Simulation summary

We ran r2SCAN on YRhGe₃ (space group Pmn2₁) and found that its plasma frequency is 2.25 eV, its root mean square (RMS) electron velocity on the Fermi surface is 3.78 ×10⁵ m/s, its resistivity–mean free path product (ρλ) is 41.2 ×10⁻¹⁶ Ω m², its minimum plasma frequency is 1.72 eV, its plasma frequency along the direction where it is highest is 2.98 eV and its ρλ along the most favorable axis is 25.4 ×10⁻¹⁶ Ω m².

We ran r2SCAN on Y₅RuIr₂ (space group Pbam) and found that its average interband ε₂ between 800 and 2500 nm is 35.

We ran PBEsol+DMFT at 600 K with a fixed double counting on L12 Fe₃Ge and found that its relative DMFT spectral weight of the magnetic ions at the poorer gap edge (taken as 0 for no gap or a gap set by a wide band) is 0.00 % and its DMFT lasting moment m averaged over the Fe sites is 1.73 μB.

We ran r2SCAN on Sm3AgSiS7 (space group P63) (remark: signs depend on the cell's orientation) and found that its electronic contribution to the electro-optic coefficient r33 is 0.51 pm/V, its electronic contribution to the electro-optic coefficient r13 is 0.13 pm/V, its electronic contribution to the electro-optic coefficient r41 is 0.00 pm/V and its electronic contribution to the electro-optic coefficient r51 is 0.13 pm/V.

We ran r2SCAN on Sr2CaAl2P4 (space group C2/m) and found that its formation energy relative to the convex hull is 49 meV per atom, its energy of cohesion is 4.08 eV/atom and its ρ is 3.10 g cm⁻³.

We ran r2SCAN on Pd₂MoO₆ (space group P4₂/mnm) and found that its K/μ is 2.83, its compressional wave velocity is 6.65 km/s, its shear wave velocity is 3.26 km/s, its mean sound speed is 3.66 km/s, its characteristic Debye temperature Θ is 488 K and its lower limit of lattice thermal conductivity is 1.5 W/m-K.

We ran r²SCAN shifted to the HSE06 gap on Rb3Pm2SmO6 (space group C2/m) and found that its refractive index at 589 nm normal to the ab plane is 1.83, its a-axis refractive index at 589 nm is 1.91 and its refractive index at 589 nm for light polarized along b is 1.91.

We ran r²SCAN+rVV10 on C₈H₁₀BaN₂O₇ (space group C2/c) and found that its electron effective mass for density of states calculations is 4.4 m0, its N_c at room temperature is 2.3e+20 per cm³, its energy distance from the lowest conduction band to the next is 0.10 eV, its hole effective mass is 3.1 m0, its hole density-of-states effective mass is 2.7 m0 and its effective density of states in the valence band at room temperature is 1.1e+20 per cm³.

When Sr₂Mg₅In₃ (space group Ibam) is calculated with r2SCAN, the plasma frequency is 3.33 eV, the root mean square (RMS) electron velocity on the Fermi surface is 4.91 ×10⁵ m/s, the resistivity–mean free path product (ρλ) is 23.4 ×10⁻¹⁶ Ω m², the minimum plasma frequency is 2.84 eV, the plasma frequency along the direction where it is highest is 3.59 eV and the ρλ along the most favorable axis is 20.9 ×10⁻¹⁶ Ω m².

When Ti on In's site next to a vacancy of O in bixbyite In2O3 (space group Ia-3) is calculated with HSE06, the metastable (2+/+) CTL above the VBM is 2.28 eV and the metastable (2+/+) CTL below the CBM is 0.32 eV.

We ran r2SCAN on Zr3MnRu2 (space group P4/mmm) and found that its DOS at the Fermi level is 0.49 per eV per atom.

When Ir(100) deposited on TaSb₂(001), coincidence cell 4 is calculated with r²SCAN+rVV10, the ideal work of separation is 4.90 J/m², the shortest nearest-neighbour distance across the interface is 2.46 angstrom and the Φ(film) − Φ(substrate) is 1.97 eV.